Calculated properties

[r2SCAN+rVV10] Ir (111) coating on LaScO3 (010): interfacial distance = 2.06 Å
[DFT-r2SCAN] tetragonal ThPt2Ge2 (space group P4/nmm, tetragonal): ε2^inter(0.5 eV) = 37, ε2^inter(0.75 eV) = 30, ε2^inter(1 eV) = 22, ε2^inter(1.25 eV) = 19, ε2^inter(1.5 eV) = 18, ε2^inter(2 eV) = 16
[r2SCAN + spin-orbit coupling] beta-Zn2V2O7, free carriers (electrons): thermopower S with 1e+18 carriers/cm³ at 600 K = -787 μV/K, thermopower S with 1e+19 carriers/cm³ at 600 K = -588 μV/K, thermopower S with 1e+20 carriers/cm³ at 600 K = -392 μV/K, thermopower S with 1e+21 carriers/cm³ at 600 K = -207 μV/K
[DFT-r2SCAN] orthorhombic Ba2PtPd3Ga4 (space group C222, orthorhombic), Ag_{Pd} (5-fold site), 1-in-9 replacement (remark: doubtful: it includes the strain energy of another functional's geometry): ΔE_sub = 0.98 eV